| Formula | Space group | Theory | Result |
|---|---|---|---|
| Co2 Ga1 Mo1 | P4/mmm | r2SCAN meta-GGA | C11 284 GPa; C12 68.1 GPa; C13 149 GPa; C33 269 GPa; C44 153 GPa; C66 105 GPa |
| Rb2 Se6 Sn1 U2 | C2/m | r2SCAN+rVV10 | saturation magnetization 0.13 T; spin polarization P at the Fermi energy 100 % |